Computed values

We ran r2SCAN+rVV10 on LiBeSb in Pnma and found that its unit cell volume is 210.1 Å³, its number of formula units Z is 4 and its volume per atom is 17.51 Å³.
When Ge2STe in P21/m is calculated with r2SCAN, the unit cell volume (8 atoms) is 201.3 Å³ and the volume per atom is 25.16 Å³.
We ran PET-MAD-S 1.6+D3(BJ) (machine-learned potential) on GaB5N4P2 in Amm2 and found that its unit cell volume is 282.8 Å³, its number of formula units Z is 2 and its volume per atom is 11.78 Å³.
We ran SevenNet-l3i5 (machine-learned potential) on Ta2NbGe6 in C222 and found that its unit cell volume is 296.4 Å³ and its number of formula units Z is 2.
We ran LAK on In2B3N5 in I-4m2 and found that its unit cell volume (20 atoms) is 186.2 Å³ and its volume per atom is 9.309 Å³.
We ran MACE-MPA-0 (machine-learned potential) on HfVSi4C6 in Cm and found that its unit cell volume (24 atoms) is 277.8 Å³.
We ran r2SCAN on Cr3GaC in Pm-3m and found that its unit cell volume is 61.75 Å³, its number of formula units Z is 1 and its volume per atom is 12.35 Å³.
We ran r2SCAN on RhIr2Cu in C2/m and found that its unit cell volume (Z = 2) is 108.3 Å³.
When SrCeI4 in C2/c is calculated with r2SCAN (remark: doubtful), the unit cell volume is 970.3 Å³ and the number of atoms in the cell is 24.
When CuAlSTe in Ama2 is calculated with MACE-MPA-0 (machine-learned potential), the unit cell volume (32 atoms) is 742.2 Å³.
We ran rSCAN on Ag3AuCu2Sn2 in Amm2 and found that its unit cell volume (16 atoms) is 278.5 Å³.
When Ta3W3C5 in Cm is calculated with r2SCAN, the unit cell volume (Z = 2) is 249.7 Å³.